DFT results

We ran HSE06 on AuSbO2 (P21/m) (remark: doubtful: it relaxed to a cell whose proportions differ from the given one's by over 8%) and found that its unit cell volume is 138.1 Å³, its number of formula units Z is 2 and its volume per atom is 17.26 Å³.
When 1T-chromium diselenide is calculated with r²SCAN+rVV10, the unit cell volume (3 atoms) is 60.78 Å³ and the volume per atom is 20.26 Å³.
We ran PET-OMAD-S (machine-learned potential) on Li₂AuTl (F4̄3m) and found that its unit cell volume is 278.8 Å³, its number of formula units Z is 4 and its volume per atom is 17.42 Å³.
When rhombohedral barium bismuth oxide is calculated with r2SCAN, the unit cell volume (hexagonal axes, 30 atoms) is 497.4 Å³.
When BiScCr₂O₈ (F222) is calculated with r²SCAN+U, the unit cell volume (48 atoms) is 617.8 Å³ and the volume per atom is 12.87 Å³.
When Pt₆Si₃Ge (C2/m) is calculated with MACE-MPA-0 (machine-learned potential), the unit cell volume is 311.7 Å³ and the number of formula units Z is 2.
We ran HSE06 on TaNbPd₂ (P4/mmm) and found that its unit cell volume is 63.86 Å³ and its number of formula units Z is 1.
When MgAuF₄ (P2₁/c) is calculated with MS1, the unit cell volume (Z = 2) is 153.3 Å³.
We ran BEEF-vdW on AgZnAsS₄ (I4̄) and found that its unit cell volume (Z = 2) is 320.7 Å³.
When Sr₃GeO₅ (P4̄3m) is calculated with r²SCAN+D3(BJ)-ATM, the unit cell volume is 147.9 Å³, the number of atoms in the cell is 9 and the volume per atom is 16.44 Å³.
We ran LDA on CuIn₂ (Fm3̄m) and found that its unit cell volume (Z = 4) is 236.7 Å³ and its volume per atom is 19.72 Å³.
We ran PBEsol0 on PbTe (lead monotelluride) (P6₃/mmc) and found that its unit cell volume (4 atoms) is 135.4 Å³ and its volume per atom is 33.84 Å³.
We ran r²SCAN+rVV10 on NbRu3Co2 (P-6m2) and found that its unit cell volume (6 atoms) is 79.97 Å³.
We ran r2SCAN on Li₂PbMg₃O₆ (C2/m) and found that its unit cell volume (24 atoms) is 238.3 Å³.
When HfZrZn₄ (Immm) is calculated with PBEsol, the unit cell volume is 196.8 Å³ and the number of formula units Z is 2.
We ran r2SCAN on Nb₂V₄O₉ (P3c1) and found that its unit cell volume (30 atoms) is 324.6 Å³.
When KVO₃ (potassium vanadium trioxide) (Pbcm) is calculated with r²SCAN+D4, the unit cell volume is 308.4 Å³ and the number of formula units Z is 4.
We ran r²SCAN+D3(BJ) on Hf₂ZrSe₄Te₂ (C2/m) and found that its unit cell volume is 493.7 Å³ and its number of formula units Z is 2.
We ran PET-OMat-S (machine-learned potential) on Mo₂PtNi (P4/mmm) and found that its unit cell volume (Z = 1) is 57.22 Å³.
When Hf₃NbN₄ (P6̄m2) is calculated with r2SCAN, the unit cell volume is 90.88 Å³, the number of atoms in the cell is 8 and the volume per atom is 11.36 Å³.
We ran r2SCAN on SrSn₂As₂ (R3̄m) and found that its unit cell volume (hexagonal axes, Z = 3) is 420.6 Å³.
When Ti₃Mo₃C₂N₄ (P3̄m1) is calculated with PET-OMat-S (machine-learned potential), the unit cell volume (Z = 1) is 123.1 Å³.
When NaLuS₂ (sodium lutetium sulfide) (R3̄m) is calculated with LAK, the unit cell volume (hexagonal axes) is 261.7 Å³, the number of atoms in the cell is 12 and the volume per atom is 21.81 Å³.
When CoTeO₃ (cobalt(II) tellurite) (Pnma) is calculated with PBEsol (remark: not the ground state), the unit cell volume (20 atoms) is 229.8 Å³ and the volume per atom is 11.49 Å³.